Calculated properties

formula & space group & functional & result \\
\hline
rhodium gallium antimonide (Rh4GaSb) & Cmcm & DFT (r2SCAN) & quadrupole coupling size (Sb) 256 MHz; highest NQR line (Sb) 75.7 MHz \\
Fm-3m CdO(100) on P21/c ZrO2(11-1) & - & r2SCAN+rVV10 & work of separation 1.12 J/m²; shortest distance across 2.12 Å; interface dipole -1.67 eV \\
CaH2Cl6 & C2/c & r2SCAN with spin–orbit coupling & valence spin splitting 0.00 meV; valence spin splitting coefficient α 0.00 eV Å; conduction spin splitting 0.00 meV; conduction spin splitting coefficient α 0.00 eV Å \\
P63mc ZnS(10-10) [4H polytype] on P-3m1 SnS2(0001) & - & r2SCAN+rVV10 with HSE06 band edges & valence offset (film less substrate) 0.98 eV; conduction offset (film less substrate) 2.14 eV \\